DFT results

Q: What does r2SCAN+rVV10 give for Ce2CdN2Se2 (space group P4_2/nmc)?
A: The shear modulus G is 39 GPa and the modulus of elasticity is 101 GPa.

Q: What does r2SCAN give for Heusler ScPd2Al (space group Fm-3m)?
A: The shear modulus G is 44 GPa and the modulus of elasticity is 119 GPa.

Q: What does PBE give for Ni3Zn2Al (space group P4/mmm)?
A: The shear modulus G is 54 GPa and the modulus of elasticity is 145 GPa.

Task: estimate the r2SCAN result for Ba2Cd2I (space group P-6m2).
Answer: shear modulus G 9 GPa and modulus of elasticity 24 GPa